Simulation summary

With HSE06, we obtain for ZnTl2 (space group #140) (on the lattice of ZnIn2) a softest optical mode frequency at q = 0 (negative if unstable) of 42.53 1/cm.
With r2SCAN+D3(BJ), we obtain for bismuthinite (Bi2S3) (space group #62) (-1.6% uniaxial strain along [001]) a softest optical mode frequency at q = 0 (negative if unstable) of 18.08 1/cm.
Calculations on Ti4ZnInN2 (space group P-6m2) (-1% uniaxial strain along [1-100]) with HSE06 yield a softest optical mode frequency at q = 0 (negative if unstable) of 79.98 1/cm.
With r2SCAN+D3(BJ), we obtain for ZrSe2 (space group #160) a softest optical mode frequency at q = 0 (negative if unstable) of 80.72 1/cm.
With PBEsol, we obtain for Be3ZnSe4 (space group #215) (at 2.5 GPa) a softest optical mode frequency at q = 0 (negative if unstable) of 98.58 1/cm.
With PBEsol+SOC, we obtain for CuIn2AsSe2 (space group #119) (-3% biaxial strain in the (001) plane) a softest optical mode frequency at q = 0 (negative if unstable) of 39.55 1/cm.
With GFN1-xTB (tight binding), we obtain for rock-salt InN (-1.6% biaxial strain in the (001) plane) a softest optical mode frequency at q = 0 (negative if unstable) of 230.8 1/cm.
Calculations on VSi (space group #198) with HSE06 yield a softest optical mode frequency at q = 0 (negative if unstable) of 166.5 1/cm.